Computed values

Within r²SCAN+rVV10, tetragonal ordered Mg0.5Zn0.5Po (I-42d, no. 122) is found to have a mean electron mass of 0.07 electron masses.
tetragonal AcCdCr2O8 (I-4m2, no. 119) was studied in r²SCAN+U, where its mean electron mass equals 2.30 electron masses.
KNaAgPS4 (I-4) was studied in r²SCAN, where its mean electron mass equals 1.20 electron masses.
monoclinic HfTeSe4 (C2/m, no. 12) was studied in r²SCAN+rVV10, where its mean electron mass equals 0.20 electron masses.
monoclinic Sm5As2O10Cl (C2/m, no. 12) was studied in r²SCAN, where its mean electron mass equals 0.88 electron masses.
Li3CoGa3O8 (R-3m) was studied in r²SCAN+U, where its mean electron mass equals 17.00 electron masses.
orthorhombic ordered K0.5Rb0.5AgO2 (Amm2, no. 38) was studied in r²SCAN, where its mean electron mass equals 1.29 electron masses.
tetragonal K2ThI2Br4 (I4/mmm, no. 139) was studied in r²SCAN+rVV10, where its mean electron mass equals 7.30 electron masses.
triclinic BiP3O4F4 (P1, no. 1) was studied in HSE06+D3(BJ), where its mean electron mass equals 0.77 electron masses.
Within r²SCAN, double perovskite Sr2DyNbO6 is found to have a mean electron mass of 1.00 electron masses.
CaAgSeCl (R-3m) was studied in rVV10, where its mean electron mass equals 0.30 electron masses.
Within rVV10, monoclinic C16H6F4N2O2 (P2_1/c, no. 14) (pressurized to 2 GPa) (remark: doubtful: two programs disagree under rVV10) is found to have a mean electron mass of 3.81 electron masses.
Within PBEsol, HfTi3O8 (C2/m) (remark: doubtful) is found to have a mean electron mass of 0.91 electron masses.
orthorhombic Pb2SnS4 (Cmmm, no. 65) was studied in r²SCAN+rVV10, where its mean electron mass equals 0.47 electron masses.
Within HSE06+D3(BJ), triclinic C7H5NS5 (P-1, no. 2) (remark: doubtful: the cells may differ in a second way, such as a distortion that only some of them made, so their differences needn't come from the stated change) is found to have a mean electron mass of 1.51 electron masses.
Within BEEF-vdW, monoclinic Sr2YNbO6 (C2/m, no. 12) (remark: doubtful) is found to have a mean electron mass of 0.90 electron masses.